Computed values

Formula, Symmetry, Case, Functional, Result
monoclinic Cu2CdGeSe3Te, "Cm, no. 8", -0.5% uniaxial strain along [010], MACE-MPA-0 (machine-learned potential), strain-induced change in total energy 0.096 meV/atom; σ_uniaxial (tensile > 0) -0.243 GPa
tetragonal Ba3In2O6, "I4/mmm, no. 139", -2% biaxial strain in the (110) plane, BEEF-vdW, strain-induced change in total energy 8.762 meV/atom; mean in-plane normal stress in the tension-positive convention -3.790 GPa
rhombohedral ScI3, "R-3, no. 148", +1.5% biaxial strain in the (0001) plane, PET-OMat-S+D3(BJ) (machine-learned potential), strain-induced change in total energy 2.294 meV/atom; mean in-plane normal stress in the tension-positive convention 0.624 GPa
tetragonal HgPbSe2, "P-4m2, no. 115", +2% biaxial strain in the (110) plane, DFT-r2SCAN, strain-induced change in total energy 1.395 meV/atom; mean in-plane normal stress in the tension-positive convention 0.313 GPa
In2AlBAs4, Amm2, "+2.25% biaxial strain in the (001) plane, other dimensions held", DFT-r2SCAN, strain-induced change in total energy 10.94 meV/atom; mean in-plane normal stress in the tension-positive convention 3.223 GPa
Sr2Sb2O7, Imma, -0.8% biaxial strain in the (001) plane, DFT-PBEsol, strain-induced change in total energy 1.668 meV/atom; mean in-plane normal stress in the tension-positive convention -2.481 GPa
trigonal SrCa2As2, "P-3m1, no. 164", -1.2% biaxial strain in the (0001) plane, optB88-vdW, strain-induced change in total energy 2.018 meV/atom; mean in-plane normal stress in the tension-positive convention -0.901 GPa
monoclinic Li2AgAsSeS3, "Cm, no. 8", "+2.4% biaxial strain in the (100) plane, other dimensions held", MACE-MPA-0 (machine-learned potential), strain-induced change in total energy 5.374 meV/atom; mean in-plane normal stress in the tension-positive convention 1.507 GPa